First-principles data

DFT-r2SCAN predicts that Rb$_2$TbHoO$_4$ (P2/m, monoclinic) has a hole mass (along a) of 1.9 m_e, a hole mass (along b) of 1.9 m_e and a hole mass (normal to the ab plane) of 3.6 m_e. DFT-r2SCAN predicts that LiAgRhF5 (C2/c) has a hole mass (along c) of 2.0 m_e and a hole mass (normal to the bc plane) of 40 m_e. DFT-r2SCAN gives Lu$_2$PuO$_6$ (Immm, orthorhombic) a hole mass (along a) of 1.1 m_e, a hole mass (along b) of 1.9 m_e and a hole mass (along c) of 2.0 m_e. r²SCAN+U gives CrV$_2$O$_6$ (C2, monoclinic) a hole mass (along b) of 6.1 m_e, a hole mass (at 9° from c) of 9.2 m_e and a hole mass (at 9° from the normal to the bc plane) of 15 m_e. DFT-r2SCAN gives RbRhF$_4$ (I4/mcm, tetragonal) a hole mass (in the ab plane) of 3.2 m_e and a hole mass (along c) of 40 m_e. r²SCAN+rVV10 gives Na$_3$LaAc$_2$Te$_6$ (C2/m, monoclinic) a hole mass (at 21° from [10−1]) of 0.51 m_e, a hole mass (along b) of 1.9 m_e and a hole mass (at 21° from [101]) of 1.9 m_e. r²SCAN+rVV10 gives C$_4$H$_{12}$Si (Pnma, orthorhombic) a hole mass (along a) of 2.9 m_e, a hole mass (along c) of 10 m_e and a hole mass (along b) of 11 m_e. DFT-r2SCAN gives Fe(N2H4)(PO4) (Pccn) a hole mass (along b) of 1.1 m_e, a hole mass (along a) of 1.6 m_e and a hole mass (along c) of 2.9 m_e. DFT-r2SCAN predicts that AcGaAlH (P3m1, trigonal) has a hole mass (in the ab plane) of 0.12 m_e and a hole mass (along c) of 0.48 m_e. DFT-r2SCAN predicts that Na2TiV2Se6 (P-1) has a hole mass (at 9° from [10−1]) of 0.95 m_e, a hole mass (at 22° from the normal to the bc plane) of 1.4 m_e and a hole mass (at 3° from the normal to the ac plane) of 13 m_e. r²SCAN+U+rVV10 gives RbGeVI6 (P312) a hole mass (in the ab plane) of 1.6 m_e and a hole mass (along c) of 6.4 m_e. r²SCAN+rVV10 gives C$_{15}$H$_{15}$N$_3$O$_5$S (P$\bar{1}$, triclinic) a hole mass (along a) of 8.0 m_e. r²SCAN+U+rVV10 gives TlNiFe$_2$Cl$_8$ (Cm, monoclinic) a hole mass (along b) of 4.6 m_e. DFT-r2SCAN gives BaSr$_3$O$_4$ (Cmmm, orthorhombic) a hole mass (along c) of 1.1 m_e, a hole mass (along a) of 1.3 m_e and a hole mass (along b) of 5.9 m_e. r²SCAN+rVV10 predicts that RhTeI (C2/m, monoclinic) has a hole mass (along b) of 1.1 m_e, a hole mass (at 10° from the normal to the ab plane) of 1.2 m_e and a hole mass (at 10° from a) of 1.7 m_e. r²SCAN+rVV10 gives CmTeCl (P4/nmm, tetragonal) a hole mass (in the ab plane) of 0.25 m_e and a hole mass (along c) of 3.9 m_e. DFT-r2SCAN gives K$_2$PbF$_6$ (potassium hexafluoroplumbate) (P$\bar{3}$m1, trigonal) a hole mass (in the ab plane) of 5.4 m_e and a hole mass (along c) of 11 m_e. r²SCAN+U gives RaLaNiRuO$_6$ (I$\bar{4}$, tetragonal) a hole mass (in the ab plane) of 3.5 m_e and a hole mass (along c) of 3.4 m_e. DFT-r2SCAN predicts that K$_2$PbO$_2$ (potassium plumbite) (P$\bar{1}$, triclinic) has a hole mass (at 10° from [1−10]) of 2.0 m_e, a hole mass (at 8° from [011]) of 4.6 m_e and a hole mass (at 21° from [11−1]) of 12 m_e. r²SCAN+rVV10 gives HfSnTe4 (Cmc21) a hole mass (along c) of 0.21 m_e, a hole mass (along b) of 0.63 m_e and a hole mass (along a) of 0.90 m_e. r²SCAN+rVV10 predicts that InAsS$_4$ (I$\bar{4}$, tetragonal) has a hole mass (in the ab plane) of 1.4 m_e and a hole mass (along c) of 0.91 m_e. r²SCAN+rVV10 predicts that C$_9$H$_{11}$IO$_3$ (P$\bar{1}$, triclinic) has a hole mass (at 20° from a) of 2.4 m_e, a hole mass (at 21° from [110]) of 4.2 m_e and a hole mass (at 11° from the normal to the ab plane) of 15 m_e. r²SCAN+U gives Ra$_3$Ti$_3$O$_8$ (P$\bar{1}$, triclinic) a hole mass (at 10° from b) of 0.69 m_e, a hole mass (at 10° from the normal to the ab plane) of 5.3 m_e and a hole mass (at 13° from the normal to the bc plane) of 10 m_e. r²SCAN+U predicts that Y$_2$NiCoO$_6$ (R$\bar{3}$, rhombohedral) has a hole mass (in the ab plane) of 0.68 m_e and a hole mass (along c) of 1.0 m_e.